Computed values

With r2SCAN meta-GGA, we obtain for W₄TaHf (F4̄3m, No. 216) a unit-cell volume (Z = 4) of 424.8 Å³.